BaAl2ZrO6 (R32), on the lattice of BaAl2TiO6 by HSE06 hybrid DFT → calculated band gap 4.54 eV
Bi4Se5S (No. 12) by HSE06 hybrid DFT → calculated band gap 0.51 eV
famatinite-type Cu3SbSe4, single gold impurity atom by r2SCAN meta-GGA (remark: it replaces Sb) → heat of solution at saturation 0.42 eV, change of volume -12.1 Å³ per solute atom
K4Ta3NbO12 (No. 229) by SevenNet-0 (machine-learned potential) → lowest optical phonon at the zone centre (negative if imaginary) -112.3 cm⁻¹
LaAuGe3 (No. 63) by r2SCAN meta-GGA → states at the Fermi level 0.37 per eV per atom
NiGa5 (No. 140), Vac_Ga^0, Wyckoff position 4c at (0, 0, 0), Ga-rich limit by r2SCAN meta-GGA → unrelaxed formation energy 0.96 eV, change of net moment 0.0 μB
Sr2CaMoO6 (No. 12) by r2SCAN meta-GGA → electron mass (along b) 0.78 m_e, electron mass (at 7° from c) 1.0 m_e, electron mass (at 7° from the normal to the bc plane) 3.5 m_e
Cd4TeSe2S (No. 121), F_S, in the growth limit that most favours this defect by r2SCAN+rVV10 with HSE06 band edges (remark: further charges may be stable) → formation energy with Fermi level at valence band top (charge +1) -0.15 eV, formation energy with Fermi level at valence band top (charge -1) 2.65 eV
Y3Ni4Ga2 (No. 12) by r2SCAN meta-GGA → interband ε2 (3 eV) 10, interband ε2 (5 eV) 6.8
CaNi3P2 (No. 12) by r2SCAN meta-GGA → resistivity times mean free path along worst axis 22.6 ×10⁻¹⁶ Ω m²
HgZnSSe (No. 160), (11-20) facet, 4.0 Å thin film by HSE06 hybrid DFT → calculated band gap 2.75 eV
Cu(CO)(PF6) (No. 198), (201) facet by r2SCAN+U+rVV10 (remark: perhaps lowered by a distortion) → surface energy 0.13 J/m2
MnInO3 (No. 2) by r2SCAN+U → electron mass (at 8° from c) 2.1 m_e, electron mass (at 16° from a) 6.8 m_e, electron mass (at 18° from the normal to the ac plane) 14 m_e
BiCu3O2(SeO3)2Br (No. 59) by r2SCAN+U+rVV10 → sizes of spin moments (with spin-orbit coupling, Cu) 0.70 μB, net spin moment (with spin-orbit coupling) 2.99 μB per formula unit
Mn2O(PO4) (No. 2) by r2SCAN+U → electron density of states mass 5.0 m_e, effective density of conduction states at 300 K 2.8e+20 per cm³, distance to the next conduction band of its spin 0.33 eV, hole mass 4.0 m_e, hole density of states mass 5.2 m_e, effective density of valence states at 300 K 3e+20 per cm³
Ba2Pd5Zn12 (No. 166) by r2SCAN meta-GGA → mean Bader basin volume (Ba) 25.8 Å³, mean Bader basin volume (Pd) 18.1 Å³, mean Bader basin volume (Zn) 16.4 Å³